RuCu3Ga5 in I-4m2 was studied in r2SCAN, where its unit cell volume (Z = 2) equals 279.1 Å³ and its volume per atom equals 15.51 Å³. Within r²SCANh, ScInMoO6 in Pbcn is found to have a cell volume V of 420.8 Å³ and a number of atoms in the cell of 36. Within r2SCAN, Ag4ClF3 in Pmmn is found to have a cell volume (Z = 2) of 258.7 Å³. Within BLYP, tetragonal sodium tetrahydroborate in P4_2/nmc is found to have a unit-cell volume (Z = 2) of 116.8 Å³ and a volume per atom of 9.730 Å³. Within PET-OMat-S (machine-learned potential), AlWCo4 in F-43m is found to have a unit-cell volume of 283.2 Å³ and a number of atoms in the cell of 24. YAgSTe in Pmm2 was studied in AM05, where its cell volume V equals 99.41 Å³ and its number of atoms in the cell equals 4. Within PBEsol, KLaHfTiO6 in F-43m is found to have a conventional cell volume of 507.1 Å³ and a number of formula units Z of 4. Within r2SCAN, Li3In2 in R-3m is found to have a unit cell volume (hexagonal axes, 15 atoms) of 284.2 Å³ and a volume per atom of 18.95 Å³. Within r2SCAN, Mg2AuGa3 in Pmm2 is found to have a unit-cell volume (Z = 1) of 110.0 Å³. CsZn4Bi3 in P4/mmm was studied in PBEsol, where its volume of the conventional unit cell equals 229.7 Å³, its number of atoms in the cell equals 8 and its volume per atom equals 28.72 Å³. Within r²SCAN+rVV10, NaPbSnSbO6 in R3 is found to have a unit-cell volume (hexagonal axes, Z = 3) of 375.0 Å³ and a volume per atom of 12.50 Å³. Hf2CN4 in P-3m1 was studied in PBEsol, where its cell volume V equals 84.37 Å³ and its number of formula units Z equals 1. CuSbSn in R-3m was studied in SOGGA11, where its conventional cell volume (hexagonal axes, Z = 6) equals 425.0 Å³. CsGeSbBr6 in P312 was studied in PET-MAD-S 1.6 (machine-learned potential), where its conventional cell volume equals 373.5 Å³ and its number of formula units Z equals 1. CdBe4Te5 in P-4m2 was studied in r²SCAN+rVV10, where its volume of the unit cell (Z = 2) equals 494.2 Å³. rutile-type ruthenium oxide was studied in r²SCAN+rVV10, where its cell volume V equals 62.10 Å³ and its number of formula units Z equals 2. Within SevenNet-l3i5 (machine-learned potential), NaTaAs2 in R-3m is found to have a volume of the unit cell (hexagonal axes, 12 atoms) of 257.3 Å³. Within LDA, MoSeTe in P-6m2 is found to have a conventional cell volume of 129.9 Å³ and a number of atoms in the cell of 6. TaNb2Ni2Al7 in Cm was studied in SevenNet-l3i5 (machine-learned potential), where its unit-cell volume equals 359.9 Å³ and its number of atoms in the cell equals 24. HfTiZr4Sn4 in P4/m was studied in PBEsol, where its unit-cell volume equals 216.0 Å³ and its number of atoms in the cell equals 10. Within r2SCAN, Ca20Si8O33(CO3)3 in P1 is found to have a conventional cell volume of 971.6 Å³, a number of atoms in the cell of 73 and a volume per atom of 13.31 Å³. Within r²SCAN+rVV10, KNaH2 in R-3m is found to have a unit cell volume (hexagonal axes) of 211.9 Å³ and a number of atoms in the cell of 12. Within r2SCAN, Ba4Mo2S7O in C2/m is found to have a unit cell volume (28 atoms) of 665.9 Å³. Within PBE+U, Eu2Ni2In in P4/mbm is found to have a volume of the unit cell of 228.6 Å³ and a number of atoms in the cell of 10. HfCoNiSi2 in C2 was studied in PBEsol, where its unit cell volume equals 392.4 Å³ and its number of formula units Z equals 6. hexagonal vanadium disilicide was studied in optB88-vdW, where its unit cell volume equals 116.3 Å³ and its number of atoms in the cell equals 9. Within PET-OMAD-S (machine-learned potential), B6Sb5P in P31m is found to have a cell volume (12 atoms) of 198.5 Å³. HfAgGa in P-6m2 was studied in r2SCAN, where its cell volume (Z = 2) equals 106.9 Å³. Al3As2Sb in P2/m was studied in PET-MAD-S 1.6 (machine-learned potential), where its volume of the unit cell equals 241.2 Å³, its number of formula units Z equals 2 and its volume per atom equals 20.10 Å³. Within PBE, ScPtGa in Pnma is found to have a cell volume (12 atoms) of 211.2 Å³. Within PET-OMat-S (machine-learned potential), YNi2GeAs in Fmm2 is found to have a unit-cell volume (20 atoms) of 322.2 Å³. HfTi2N2 in Immm was studied in HISS, where its unit cell volume equals 120.9 Å³ and its number of atoms in the cell equals 10.